Calculated properties

1. Fe2ZrSi2 (space group I4/mmm): PET-OMAD-S (machine-learned potential) (remark: without LO-TO splitting) highest phonon wavenumber at q = 0 (without LO–TO splitting) 464 cm-1